First-principles data

crystal, symmetry, system, theory, remark, result
intermetallic Nb3Fe8Rh, P3m1, -, DFT-r2SCAN, -, Rh local moment 0.65 μB
Ag4Au4Al, Cm, -1% biaxial strain in the (001) plane, EAM (force field), -, E_strained − E_unstrained 1.002 meV atom⁻¹; mean in-plane stress σ_∥ (positive = tensile) -0.979 GPa
silver palladium telluride AgPdTe4, C2/m, -, r²SCAN+rVV10, -, closest Pd–Te contact distance 2.66 Å; closest Ag–Te contact distance 2.76 Å
Ag2BaSiSe2S2, Fmm2, -, r²SCAN+D3(BJ), -, E_f -1.02 eV per atom
CaP3, C2/m, -, DFT-r2SCAN, -, electron effective mass m* 0.36 m_e
intermetallic YMg2Ga9, P4/mmm, -, DFT-r2SCAN, -, average Bader volume of Y 15.2 Å³; average Bader volume of Mg 6.1 Å³; average Bader volume of Ga 21.2 Å³
intermetallic NiPt3Al2, Cmmm, -, DFT-r2SCAN, -, mean Bader effective charge Q_B of Ni 0.11 e; mean Bader effective charge Q_B of Pt -1.48 e; mean Bader effective charge Q_B of Al 2.16 e
PoS2, C2/m, -, r²SCAN+rVV10, -, electric field gradient V_zz at Po -263 ×10²¹ V/m²; EFG asymmetry parameter η at the Po site 0.04; electric field gradient V_zz at S 18.5 ×10²¹ V/m²; EFG asymmetry parameter η at the S site 0.13; absolute value of eQV_zz/h at the sulfur nucleus 31.1 MHz; highest NQR transition frequency for S 15.6 MHz
intermetallic LaY4, I4/m, -, DFT-r2SCAN, -, bulk resistivity times mean free path along the axis where the product is largest 31.6 ×10⁻¹⁶ Ω m²
hafnium zirconium oxide HfZrO4, Pc, "strontium–lanthanum complex (Sr_Hf–La_Hf), modeled as an ordered alloy", DFT-HSE06, the host may rearrange around La_Hf–Sr_Hf(+2); another spin is within 0.1 eV, μ_spin(q = +2) 3 μB
CrPd3, Pm-3m, -, DFT-PBEsol, -, net magnetization 0.65 μB per atom
AgCd2GaSe4, Pm, electrons, HSE06+SOC, -, Seebeck coefficient at 900 K and a carrier concentration of 1e+18 cm⁻³ -37 μV K⁻¹; Seebeck coefficient at 900 K and a carrier concentration of 1e+19 cm⁻³ -57 μV K⁻¹; Seebeck coefficient at 900 K and a carrier concentration of 1e+20 cm⁻³ -70 μV K⁻¹
RuAl(110) on a ζ-Fe2N-type Mo2C(101) substrate, -, -, r²SCAN+rVV10, -, separation work 4.23 J m-2; work of adhesion (limited to the metal's work of cohesion) 4.23 J m-2; contact angle 55.6 °; interfacial distance 1.71 Å
intermetallic Nb2TaAl, P4/mmm, -, WC, -, E_f -0.16 eV per atom
rubidium silver niobium sulfide Rb2AgNbS4, -, "(010)-oriented film, approx. thickness 14 Å, O instead of the outermost S", HISS+SOC, -, IP 5.41 eV
CrMn2ZnN, P4/mmm, -, DFT-r2SCAN, -, ε_1 at 633 nm 1.6; absorptive part ε_2 of the complex permittivity for 633 nm light 19
Ag(110) deposited on AlAs(110), -, -, r²SCAN+rVV10 with HSE06 band edges, this method failed a lab check: a barrier's change between two metals on one substrate, n-type SBH 0.993 eV; p-type SBH 0.987 eV
AgCd2AlS4, I-42m, interstitial H, DFT-HSE06, -, E(-1/+1) - E_VBM 2.10 eV; E_CBM - E(-1/+1) 0.37 eV
Cu3BS4, I-42m, -, PET-OMat-S (machine-learned potential), -, E_f -0.31 eV per atom
intermetallic HfTiCr4, F-43m, -, DFT-r2SCAN, -, density of states at the Fermi level with spin-orbit coupling 0.50 per eV per atom; E_coh with spin-orbit coupling 4.01 eV per atom
Th2(CN2)N2, P-3m1, -, DFT-HSE06, -, volume per atom 16.3 Å³ per atom
intermetallic La2Zn2InGa, P3m1, -, DFT-r2SCAN, -, mean Bader effective charge Q_B of La 1.39 e; mean Bader effective charge Q_B of Zn -0.54 e; mean Bader effective charge Q_B of In -0.82 e; mean Bader effective charge Q_B of Ga -0.88 e
strontium silver ruthenium oxide Sr2Ag3RuO6, C2/m, -, DFT-r2SCAN, -, electron effective mass m* 2.50 m_e
BaSrTiSe4, P21/m, "Nb substituting for Ti, 1 in 4", mBEEF, -, total spin moment per cell 0.999 μB; largest atomic spin magnetic moment 0.711 μB